KTe3Tl [Imm2, no. 44], gap: own, wavelength: 2000, thickness: 500 / r2SCAN+rVV10 with independent particles and r2SCAN+rVV10's gap, where absorption reaches 1 per μm (remark: by direct transitions alone, 0.31 eV above the indirect gap) / E(α = 1 μm⁻¹) 1.12 eV
Li4O5U [I4/m, no. 87] / HSE06 / calculated min. direct gap 4.11 eV